First-principles data

Compound	Space group	Theory	Result
Ba3LaTi2O9	P-3m1	r2SCAN	barium 5d density of states at the Fermi energy per eV per barium atom 0.037; lanthanum 5d density of states at the Fermi energy per eV per lanthanum atom 0.013; lanthanum 4f density of states at the Fermi energy per eV per lanthanum atom 0.009; titanium 3d density of states at the Fermi energy per eV per titanium atom 0.007; oxygen 2p density of states at the Fermi energy per eV per oxygen atom 0.55
In2 La1 Pb1	P4/mmm	r2SCAN	lanthanum 5d density of states at the Fermi energy per eV per lanthanum atom 0.57; lanthanum 4f density of states at the Fermi energy per eV per lanthanum atom 0.15; indium 5s density of states at the Fermi energy per eV per indium atom 0.088; indium 5p density of states at the Fermi energy per eV per indium atom 0.38; lead 6s density of states at the Fermi energy per eV per lead atom 0.067; lead 6p density of states at the Fermi energy per eV per lead atom 0.30
Al1 Ga1 N2 V4	P-6m2	r2SCAN	vanadium 3d density of states at the Fermi energy per eV per vanadium atom 1.01; gallium 4s density of states at the Fermi energy per eV per gallium atom 0.012; gallium 4p density of states at the Fermi energy per eV per gallium atom 0.10; aluminum 3p density of states at the Fermi energy per eV per aluminum atom 0.073; nitrogen 2p density of states at the Fermi energy per eV per nitrogen atom 0.086
Cu1 Fe2 Ni8	C2/m	r2SCAN	iron 3d density of states at the Fermi energy per eV per iron atom 0.49; nickel 3d density of states at the Fermi energy per eV per nickel atom 0.88; copper 3d density of states at the Fermi energy per eV per copper atom 0.21
Ag1 Ca1 Sn2	Cmcm	r2SCAN	calcium 3d density of states at the Fermi energy per eV per calcium atom 0.25; silver 4d density of states at the Fermi energy per eV per silver atom 0.053; tin 5s density of states at the Fermi energy per eV per tin atom 0.056; tin 5p density of states at the Fermi energy per eV per tin atom 0.34
Cu7Ag	Pmmm	r2SCAN	copper 3d density of states at the Fermi energy per eV per copper atom 0.095; silver 4d density of states at the Fermi energy per eV per silver atom 0.052
YAlGe2	I4/mmm	r2SCAN	yttrium 4d density of states at the Fermi energy per eV per yttrium atom 0.34; aluminum 3p density of states at the Fermi energy per eV per aluminum atom 0.082; germanium 4s density of states at the Fermi energy per eV per germanium atom 0.036; germanium 4p density of states at the Fermi energy per eV per germanium atom 0.17
Fe2CoSi	P4mm	r2SCAN	iron 3d density of states at the Fermi energy per eV per iron atom 0.26; cobalt 3d density of states at the Fermi energy per eV per cobalt atom 0.24; silicon 3p density of states at the Fermi energy per eV per silicon atom 0.087
ordered AgIn0.5Ga0.5	R3m	r2SCAN	silver 4d density of states at the Fermi energy per eV per silver atom 0.062; indium 5s density of states at the Fermi energy per eV per indium atom 0.12; indium 5p density of states at the Fermi energy per eV per indium atom 0.36; gallium 4s density of states at the Fermi energy per eV per gallium atom 0.14; gallium 4p density of states at the Fermi energy per eV per gallium atom 0.35
Ga3 Mg1 Sc5	P6_3/mcm	r2SCAN	scandium 3d density of states at the Fermi energy per eV per scandium atom 0.81; gallium 4s density of states at the Fermi energy per eV per gallium atom 0.004; gallium 4p density of states at the Fermi energy per eV per gallium atom 0.13
Ga2 Pt1 Rh1 Sr1	P4/nmm	r2SCAN	strontium 4d density of states at the Fermi energy per eV per strontium atom 0.30; rhodium 4d density of states at the Fermi energy per eV per rhodium atom 0.30; platinum 5d density of states at the Fermi energy per eV per platinum atom 0.25; gallium 4s density of states at the Fermi energy per eV per gallium atom 0.064; gallium 4p density of states at the Fermi energy per eV per gallium atom 0.41
Co5 Cu1 Pt6	Cmmm	r2SCAN	cobalt 3d density of states at the Fermi energy per eV per cobalt atom 0.92; platinum 5d density of states at the Fermi energy per eV per platinum atom 0.34; copper 3d density of states at the Fermi energy per eV per copper atom 0.24
Br6 Cu2 Mo1	C2/m	r²SCAN+U+rVV10	copper 3d density of states at the Fermi energy per eV per copper atom 1.53; molybdenum 4d density of states at the Fermi energy per eV per molybdenum atom 0.073; bromine 4p density of states at the Fermi energy per eV per bromine atom 0.37
In3 La2 Mg1 Zn4	P-4m2	r2SCAN	lanthanum 5d density of states at the Fermi energy per eV per lanthanum atom 0.79; lanthanum 4f density of states at the Fermi energy per eV per lanthanum atom 0.085; zinc 3d density of states at the Fermi energy per eV per zinc atom 0.008; indium 5s density of states at the Fermi energy per eV per indium atom 0.020; indium 5p density of states at the Fermi energy per eV per indium atom 0.30
In2 Mg1 Y3	P4/mmm	r2SCAN	yttrium 4d density of states at the Fermi energy per eV per yttrium atom 0.88; indium 5s density of states at the Fermi energy per eV per indium atom 0.024; indium 5p density of states at the Fermi energy per eV per indium atom 0.20
Ba2 Pt6 Si1 Zn1	R-3m	r2SCAN	barium 5d density of states at the Fermi energy per eV per barium atom 0.13; platinum 5d density of states at the Fermi energy per eV per platinum atom 0.17; zinc 3d density of states at the Fermi energy per eV per zinc atom 0.008; silicon 3p density of states at the Fermi energy per eV per silicon atom 0.21
C1 La2 Mg1 Y1	P4/mmm	r2SCAN	lanthanum 5d density of states at the Fermi energy per eV per lanthanum atom 1.12; lanthanum 4f density of states at the Fermi energy per eV per lanthanum atom 0.084; yttrium 4d density of states at the Fermi energy per eV per yttrium atom 0.75; carbon 2p density of states at the Fermi energy per eV per carbon atom 0.36
Bi1 Fe2 Mg1 O6	R3	r²SCAN+U	bismuth 6s density of states at the Fermi energy per eV per bismuth atom 0.14; bismuth 6p density of states at the Fermi energy per eV per bismuth atom 0.012; iron 3d density of states at the Fermi energy per eV per iron atom 0.019; oxygen 2p density of states at the Fermi energy per eV per oxygen atom 0.077
Ba1 P1 Pt3	P4/nmm	r2SCAN	barium 5d density of states at the Fermi energy per eV per barium atom 0.13; platinum 5d density of states at the Fermi energy per eV per platinum atom 0.44; phosphorus 3p density of states at the Fermi energy per eV per phosphorus atom 0.58
Cd2 In2 Ir1 Li2 Pt1	P-4m2	r2SCAN	iridium 5d density of states at the Fermi energy per eV per iridium atom 0.62; platinum 5d density of states at the Fermi energy per eV per platinum atom 0.22; cadmium 4d density of states at the Fermi energy per eV per cadmium atom 0.012; indium 5s density of states at the Fermi energy per eV per indium atom 0.062; indium 5p density of states at the Fermi energy per eV per indium atom 0.49
Au1 Ca1 Ga1 Zn2	Imm2	r2SCAN	calcium 3d density of states at the Fermi energy per eV per calcium atom 0.51; gold 5d density of states at the Fermi energy per eV per gold atom 0.091; zinc 3d density of states at the Fermi energy per eV per zinc atom 0.011; gallium 4s density of states at the Fermi energy per eV per gallium atom 0.049; gallium 4p density of states at the Fermi energy per eV per gallium atom 0.68
Ge1 Mn5 Pd6	C2/m	r2SCAN	manganese 3d density of states at the Fermi energy per eV per manganese atom 0.24; palladium 4d density of states at the Fermi energy per eV per palladium atom 0.14; germanium 4s density of states at the Fermi energy per eV per germanium atom 0.045; germanium 4p density of states at the Fermi energy per eV per germanium atom 0.56
La6CTe5	C2/m	r²SCAN+rVV10	lanthanum 5d density of states at the Fermi energy per eV per lanthanum atom 0.90; lanthanum 4f density of states at the Fermi energy per eV per lanthanum atom 0.12; carbon 2p density of states at the Fermi energy per eV per carbon atom 0.057; tellurium 5s density of states at the Fermi energy per eV per tellurium atom 0.005; tellurium 5p density of states at the Fermi energy per eV per tellurium atom 0.073
Ba1 S3 Sc2	P-3m1	r2SCAN	barium 5d density of states at the Fermi energy per eV per barium atom 0.62; scandium 3d density of states at the Fermi energy per eV per scandium atom 0.85; sulfur 3p density of states at the Fermi energy per eV per sulfur atom 0.054
Mg2 Pt3 Y3	P6_3/mcm	r2SCAN	yttrium 4d density of states at the Fermi energy per eV per yttrium atom 0.98; platinum 5d density of states at the Fermi energy per eV per platinum atom 0.14
FeRh4In3	P4/mmm	r2SCAN	iron 3d density of states at the Fermi energy per eV per iron atom 0.36; rhodium 4d density of states at the Fermi energy per eV per rhodium atom 0.36; indium 5s density of states at the Fermi energy per eV per indium atom 0.018; indium 5p density of states at the Fermi energy per eV per indium atom 0.16
Mg1 Se6 Y5	C2/m	r2SCAN	yttrium 4d density of states at the Fermi energy per eV per yttrium atom 0.77; selenium 4p density of states at the Fermi energy per eV per selenium atom 0.059
Mg2 Pt3 Sn2	R3m	r2SCAN	platinum 5d density of states at the Fermi energy per eV per platinum atom 0.32; tin 5s density of states at the Fermi energy per eV per tin atom 0.11; tin 5p density of states at the Fermi energy per eV per tin atom 0.46
TaRhIrAl	I-4m2	r2SCAN	tantalum 5d density of states at the Fermi energy per eV per tantalum atom 0.38; rhodium 4d density of states at the Fermi energy per eV per rhodium atom 0.19; iridium 5d density of states at the Fermi energy per eV per iridium atom 0.10; aluminum 3p density of states at the Fermi energy per eV per aluminum atom 0.086
Pt9 Sc1 Y2	P4/mmm	r2SCAN	yttrium 4d density of states at the Fermi energy per eV per yttrium atom 0.28; scandium 3d density of states at the Fermi energy per eV per scandium atom 0.28; platinum 5d density of states at the Fermi energy per eV per platinum atom 0.77
Ag4 Ge4 Sc3	Immm	r2SCAN	scandium 3d density of states at the Fermi energy per eV per scandium atom 0.55; silver 4d density of states at the Fermi energy per eV per silver atom 0.056; germanium 4s density of states at the Fermi energy per eV per germanium atom 0.018; germanium 4p density of states at the Fermi energy per eV per germanium atom 0.18
Ag2 Ga3 In8	Cmmm	r2SCAN	silver 4d density of states at the Fermi energy per eV per silver atom 0.061; indium 5s density of states at the Fermi energy per eV per indium atom 0.14; indium 5p density of states at the Fermi energy per eV per indium atom 0.36; gallium 4s density of states at the Fermi energy per eV per gallium atom 0.11; gallium 4p density of states at the Fermi energy per eV per gallium atom 0.30